DFT results

With r²SCAN, we obtain for NaClF4 in I-4m2 an electron density-of-states effective mass of 5.9 m0, an effective DOS Nc (T = 300 K) of 3.6e+20 cm^-3, an E_CB2 − E_CB1 of 0.14 eV, an effective hole mass of 25 m0, a mh* (DOS) of 24 m0 and an effective density of states for holes at T = 300 K of 3e+21 cm^-3.

With r²SCAN, we obtain for AcH(CN2) in Cmcm an electron density-of-states effective mass of 1.3 m0, an effective DOS Nc (T = 300 K) of 3.8e+19 cm^-3, an E_CB2 − E_CB1 of 0.29 eV, an effective hole mass of 1.5 m0, a mh* (DOS) of 4.9 m0 and an effective density of states for holes at T = 300 K of 2.7e+20 cm^-3.

Calculations on MnV(P2O7)2 in P1 with r2SCAN+U yield an electron density-of-states effective mass of 5.4 m0, an effective DOS Nc (T = 300 K) of 3.1e+20 cm^-3, an energy distance to the next-lowest conduction band with the same spin orientation of 0.08 eV, an energy separation to the opposite-spin conduction band minimum of 0.07 eV, an effective hole mass of 10 m0 and a mh* (DOS) of 7.8 m0.

Calculations on the cesium sulfide Cs2S3 in Cmc2_1 with r2SCAN+rVV10 yield an electron density-of-states effective mass of 0.90 m0, an effective DOS Nc (T = 300 K) of 2.1e+19 cm^-3, an E_CB2 − E_CB1 of 1.03 eV, an effective hole mass of 6.5 m0, a mh* (DOS) of 7.1 m0 and an effective density of states for holes at T = 300 K of 4.7e+20 cm^-3.

Calculations on LiRbSO4 in P2_1/c with r²SCAN yield an electron density-of-states effective mass of 0.58 m0, an effective DOS Nc (T = 300 K) of 1.1e+19 cm^-3, an E_CB2 − E_CB1 of 0.26 eV, an effective hole mass of 44 m0, a mh* (DOS) of 23 m0 and an effective density of states for holes at T = 300 K of 2.8e+21 cm^-3.

Calculations on C10H17N3PbS2 in P-1 with r2SCAN+rVV10 yield an electron density-of-states effective mass of 1.0 m0, an effective DOS Nc (T = 300 K) of 2.6e+19 cm^-3, an E_CB2 − E_CB1 of 0.27 eV, an effective hole mass of 1.0 m0, a mh* (DOS) of 2.2 m0 and an effective density of states for holes at T = 300 K of 8.3e+19 cm^-3.

Calculations on Cs3(BF4)F2 in Cmc21 with r²SCAN yield an electron density-of-states effective mass of 0.56 m0, an effective DOS Nc (T = 300 K) of 1.1e+19 cm^-3, an E_CB2 − E_CB1 of 1.27 eV, an effective hole mass of 20 m0, a mh* (DOS) of 16 m0 and an effective density of states for holes at T = 300 K of 1.6e+21 cm^-3.

With r²SCAN, we obtain for the calcium manganese nitride Ca4MnN4 in P-1 an electron density-of-states effective mass of 3.7 m0, an effective DOS Nc (T = 300 K) of 1.8e+20 cm^-3, an energy distance to the next-lowest conduction band with the same spin orientation of 0.12 eV, an effective hole mass of 21 m0, a mh* (DOS) of 14 m0 and an effective density of states for holes at T = 300 K of 1.4e+21 cm^-3.

With r2SCAN+rVV10, we obtain for C22H15ClN2 in P-1 an electron density-of-states effective mass of 10 m0, an effective DOS Nc (T = 300 K) of 8.2e+20 cm^-3, an E_CB2 − E_CB1 of 0.01 eV, an effective hole mass of 3.2 m0, a mh* (DOS) of 3.7 m0 and an effective density of states for holes at T = 300 K of 1.8e+20 cm^-3.

Calculations on the cesium zinc selenide Cs2Zn3Se4 in Ibam with r2SCAN+rVV10 yield an electron density-of-states effective mass of 0.22 m0, an effective DOS Nc (T = 300 K) of 2.6e+18 cm^-3, an E_CB2 − E_CB1 of 0.49 eV, an effective hole mass of 1.8 m0, a mh* (DOS) of 2.7 m0 and an effective density of states for holes at T = 300 K of 1.1e+20 cm^-3.

Calculations on InZnAsTe in R3m with r2SCAN+rVV10 yield an electron density-of-states effective mass of 0.058 m0, an effective DOS Nc (T = 300 K) of 3.5e+17 cm^-3, an E_CB2 − E_CB1 of 1.36 eV, an effective hole mass of 0.48 m0, a mh* (DOS) of 1.4 m0 and an effective density of states for holes at T = 300 K of 4.3e+19 cm^-3.

Calculations on SiO2 in C2/m with r²SCAN yield an electron density-of-states effective mass of 0.68 m0, an effective DOS Nc (T = 300 K) of 1.4e+19 cm^-3, an E_CB2 − E_CB1 of 1.11 eV, an effective hole mass of 32 m0, a mh* (DOS) of 14 m0 and an effective density of states for holes at T = 300 K of 1.2e+21 cm^-3.